DFT results

Task: estimate the HSE06+SOC result for InP/In0.75Al0.25As on InP(001).
Answer: conduction band offset of In$_{0.75}$Al$_{0.25}$As with respect to InP -0.123 eV, valence band offset of InP with respect to In$_{0.75}$Al$_{0.25}$As -0.383 eV, computed band gap E$_g$ of InP 1.384 eV and computed band gap E$_g$ of In$_{0.75}$Al$_{0.25}$As 0.878 eV

Task: estimate the HSE06+SOC result for the GaAs$_{0.6875}$P$_{0.3125}$/AlAs heterojunction, pseudomorphic on GaAs(001).
Answer: conduction band offset of AlAs with respect to GaAs$_{0.6875}$P$_{0.3125}$ -0.080 eV, valence band offset of GaAs$_{0.6875}$P$_{0.3125}$ with respect to AlAs 0.502 eV, computed band gap E$_g$ of GaAs$_{0.6875}$P$_{0.3125}$ 1.550 eV and computed band gap E$_g$ of AlAs 1.971 eV

Experimentally, the interface of ZnTe with CdSe has a conduction band offset of 1.35 eV (ZnTe's edge is the higher, film) and a valence band offset of 0.64 eV (in size).
Q: What does HSE06+SOC give for the ZnTe/CdSe heterojunction, pseudomorphic on ZnTe(001)?
A: The conduction band offset of CdSe with respect to ZnTe is -1.38 eV, the valence band offset of ZnTe with respect to CdSe is 0.770 eV, the computed band gap E$_g$ of ZnTe is 1.99 eV and the computed band gap E$_g$ of CdSe is 1.38 eV.

Task: estimate the HSE06+SOC result for the In$_{0.75}$Al$_{0.25}$As$_{0.625}$Sb$_{0.375}$/In$_{0.75}$Al$_{0.25}$Sb heterojunction, pseudomorphic on InAs$_{0.5}$Sb$_{0.5}$(001).
Answer: conduction band offset of In$_{0.75}$Al$_{0.25}$Sb with respect to In$_{0.75}$Al$_{0.25}$As$_{0.625}$Sb$_{0.375}$ 0.564 eV, valence band offset of In$_{0.75}$Al$_{0.25}$As$_{0.625}$Sb$_{0.375}$ with respect to In$_{0.75}$Al$_{0.25}$Sb -0.261 eV, computed band gap E$_g$ of In$_{0.75}$Al$_{0.25}$As$_{0.625}$Sb$_{0.375}$ 0.274 eV and computed band gap E$_g$ of In$_{0.75}$Al$_{0.25}$Sb 0.578 eV

Task: estimate the HSE06+SOC result for the In$_{0.875}$Al$_{0.125}$As$_{0.3125}$Sb$_{0.6875}$/Cd$_{0.3125}$Mg$_{0.6875}$S$_{0.125}$Te$_{0.875}$ heterojunction, pseudomorphic on MgS$_{0.1875}$Te$_{0.8125}$(110) (remark: this method failed a lab check: barrier for electrons).
Answer: conduction band offset of Cd$_{0.3125}$Mg$_{0.6875}$S$_{0.125}$Te$_{0.875}$ with respect to In$_{0.875}$Al$_{0.125}$As$_{0.3125}$Sb$_{0.6875}$ 0.983 eV

Task: estimate the a dielectric-dependent hybrid+SOC result for the CaHfO$_3$/YLuO$_3$ heterojunction, pseudomorphic on KTaO$_3$(001) (remark: this method failed a lab check: barrier for electrons).
Answer: conduction band offset of YLuO$_3$ with respect to CaHfO$_3$ 0.639 eV

Task: estimate the HSE06+SOC result for the AlSb/Al$_{0.5625}$Ga$_{0.4375}$Sb heterojunction, pseudomorphic on AlSb(110).
Answer: conduction band offset of Al$_{0.5625}$Ga$_{0.4375}$Sb with respect to AlSb -0.134 eV, valence band offset of AlSb with respect to Al$_{0.5625}$Ga$_{0.4375}$Sb -0.220 eV, computed band gap E$_g$ of AlSb 1.543 eV and computed band gap E$_g$ of Al$_{0.5625}$Ga$_{0.4375}$Sb 1.189 eV

Q: What does HSE06+SOC give for the In$_{0.4375}$Ga$_{0.5625}$As/CdS heterojunction, pseudomorphic on InP(110) (remark: this method failed a lab check: barrier for electrons)?
A: The conduction band offset of CdS with respect to In$_{0.4375}$Ga$_{0.5625}$As is 0.072 eV.

Q: What does a dielectric-dependent hybrid+SOC give for the BaTiO$_3$/NaTa$_{0.75}$Nb$_{0.25}$O$_3$ heterojunction, pseudomorphic on GdScO$_3$(001) (remark: this method failed a lab check: barrier for electrons)?
A: The conduction band offset of NaTa$_{0.75}$Nb$_{0.25}$O$_3$ with respect to BaTiO$_3$ is 0.159 eV.

Task: estimate the HSE06+SOC result for the InAs$_{0.3125}$P$_{0.6875}$/In$_{0.6875}$Ga$_{0.3125}$As$_{0.6875}$P$_{0.3125}$ heterojunction, pseudomorphic on GaAs$_{0.5}$Sb$_{0.5}$(001).
Answer: conduction band offset of In$_{0.6875}$Ga$_{0.3125}$As$_{0.6875}$P$_{0.3125}$ with respect to InAs$_{0.3125}$P$_{0.6875}$ -0.110 eV, valence band offset of InAs$_{0.3125}$P$_{0.6875}$ with respect to In$_{0.6875}$Ga$_{0.3125}$As$_{0.6875}$P$_{0.3125}$ -0.117 eV, computed band gap E$_g$ of InAs$_{0.3125}$P$_{0.6875}$ 1.021 eV and computed band gap E$_g$ of In$_{0.6875}$Ga$_{0.3125}$As$_{0.6875}$P$_{0.3125}$ 0.794 eV

Task: estimate the HSE06+SOC result for InAs/In0.6875Al0.125Ga0.1875As on InAs(001).
Answer: conduction band offset of In$_{0.6875}$Al$_{0.125}$Ga$_{0.1875}$As with respect to InAs 0.174 eV, valence band offset of InAs with respect to In$_{0.6875}$Al$_{0.125}$Ga$_{0.1875}$As -0.027 eV, computed band gap E$_g$ of InAs 0.300 eV and computed band gap E$_g$ of In$_{0.6875}$Al$_{0.125}$Ga$_{0.1875}$As 0.446 eV

Task: estimate the HSE06+SOC result for AlSb/Al0.25Ga0.75As0.0625Sb0.9375 on GaSb(001).
Answer: conduction band offset of Al$_{0.25}$Ga$_{0.75}$As$_{0.0625}$Sb$_{0.9375}$ with respect to AlSb -0.321 eV, valence band offset of AlSb with respect to Al$_{0.25}$Ga$_{0.75}$As$_{0.0625}$Sb$_{0.9375}$ -0.309 eV, computed band gap E$_g$ of AlSb 1.456 eV and computed band gap E$_g$ of Al$_{0.25}$Ga$_{0.75}$As$_{0.0625}$Sb$_{0.9375}$ 0.827 eV